First-principles data

- Ca2AgSbS4 (Fmm2): r2SCAN polar well depth ΔE per atom (upper bound) 29.9 meV per atom, excess energy of the non-polar reference phase over the polar crystal 29.9 meV per atom